formula, space group, method, absorption of a small sphere in water (400 to 700 nm) [μm²/μm³], absorption of a small sphere in water (700 to 1350 nm) [μm²/μm³]
Mn2IrSi, F-43m, r2SCAN meta-GGA, 12, 5.3
Nb3Cu2N, "P4_132, #213", r2SCAN meta-GGA, 12, 4.7
VMo2Cr3, "Cmmm, #65", r2SCAN meta-GGA, 7.4, 3.7
ScCuZn2, "F-43m, #216", r2SCAN meta-GGA, 20, 5.6